Computed values

At the PET-OMat-S (machine-learned potential) level, the titanium molybdenum phosphide TiMoP2 in P63/mmc shows a unit-cell volume (Z = 2) of 118.1 Å³.
At the r2SCAN+D3(BJ) level, the zirconium molybdenum sulfide ZrMo2S8 in P-3m1 shows a conventional cell volume of 276.8 Å³ and a number of atoms in the cell of 11.
According to PBEsol, AgInSn intermetallic in C2/m has a conventional cell volume of 289.0 Å³ and a number of atoms in the cell of 12.
At the PET-MAD-S 1.6 (machine-learned potential) level, Cd2ZnSe2Te in P1 shows a volume of the unit cell (12 atoms) of 344.5 Å³.
At the LDA level, YCl (yttrium monochloride) in Pm-3m shows a cell volume V of 37.98 Å³ and a number of formula units Z of 1.
At the HSE06 level, In5GaAs2P4 in C2 shows a volume of the conventional unit cell (Z = 2) of 614.9 Å³.
According to EAM (force field), Ag5Al3 intermetallic in R3m has a unit cell volume (hexagonal axes, Z = 3) of 402.8 Å³ and a volume per atom of 16.78 Å³.
At the PBEsol level, Au3CuSn4 intermetallic in P-3m1 shows a volume of the unit cell of 170.9 Å³ and a number of atoms in the cell of 8.